Simulation summary

monoclinic VIn7Se8 (vanadium indium selenide) (space group Pm), middle pair by r2SCAN0 (remark: doubtful: it includes the strain energy of another functional's geometry) -> E_int of the pair (< 0 for attraction) 0.044 eV